Task: estimate the DFT (PBEsol) result for MoSe3 (molybdenum triselenide) [Pm-3m].
Answer: D(EF) 0.807 states/eV per atom and average Fermi velocity 5.742 10⁵ m/s